Simulation summary

Crystal & Space group & Functional & Result \\
\hline
ZrVSi$_2$ & Pmn2$_1$ & PET-OMat-S (machine-learned potential) & lowest q = 0 optical phonon frequency ν$_{opt}$ (minus sign if imaginary) 161.0 1/cm \\
U$_2$B$_2$C & I4/mmm & r2SCAN & E$_f$ 0.0 eV/atom \\